DFT-r2SCAN run on NaGeTe₂(101̄) slab [P1̄] finished: surface energy = 0.25 J m-2
DFT-HSE06 run on La₂PSe [R3̄m] finished: calculated band gap = 0.00 eV
r²SCAN+rVV10 run on 4Ha-niobium diselenide finished: width of the photon-energy range with indefinite permittivity = 0.00 eV, C* value in CIELAB colour space = 6, L* value = 65, CIE a* = -2, b* color value (+ yellow, − blue) = -6, minimum plasma energy over polarizations = 0.92 eV
r²SCAN shifted to the HSE06 gap run on SmSnF₇ [P2₁/c] finished: static refractive index n(0) = 1.46, electronic contribution to the dielectric constant = 2.13, index of refraction at 589 nm = 1.47, optical anisotropy Δn in the long-wavelength limit = 0.011, Δn at 589 nm = 0.012, Abbe number = 89
DFT-r2SCAN run on Rb₂PtNpO₆ [I4/mmm] finished: site-projected magnetic moment of Pt = 0.46 μB, site-projected magnetic moment of Np = -0.41 μB
r²SCAN+rVV10 run on Ba2HfS4 [I4/mmm], (101) surface, ending in half a plane of S over Ba finished: surface energy = 0.73 J m-2
DFT-r2SCAN run on ScPd₉In₂ [P4/mmm] finished: electron occupation of the 5p subshell per indium atom = 1.9, centre of gravity of the occupied In 5p states with respect to the Fermi energy = -3.63 eV
DFT-r2SCAN run on Ca₃Mg₂Al₄Si₄P₂ [C2/m] finished: cell volume per atom = 21.3 Å³ per atom
DFT-r2SCAN run on ordered CdSn₀.₅Si₀.₅P₂(101) slab [I4̄], half a layer of P termination above Cd, from the bulk band edges finished: CBM depth below vacuum = 4.02 eV
r²SCAN+rVV10 with HSE06 band edges run on Tl₃BSe₃ [P2₁/m], native selenium interstitial finished: ZPL (e⁻ capture at q = -1) = 0.67 eV, Franck–Condon shift for electron capture at charge -1 = 0.38 eV, average phonon energy ⟨ħω⟩ for electron trapping at a defect of charge -1 = 18 meV, lower bound on the Huang–Rhys factor S for electron capture in charge state -1 = 20.7, classical barrier for nonradiative electron capture in the -1 charge state = 0.06 eV
r²SCAN+rVV10 run on C₁₀H₆Br₆HgN₂ [C2/m] finished: electron DOS effective mass = 3.6 m_0, effective conduction band density of states (300 K) = 1.7e+20 cm⁻³, gap to the next-higher conduction band = 0.12 eV, hole effective mass = 1.5 m_0, DOS effective mass m*_DOS (holes) = 3.5 m_0, effective density of states for holes at T = 300 K = 1.6e+20 cm⁻³
r²SCAN+rVV10 run on TaNb₂VTe₈ [R3m] finished: NN V–Te separation = 2.72 Å, NN Nb–Te separation = 2.80 Å, NN Ta–Te separation = 2.80 Å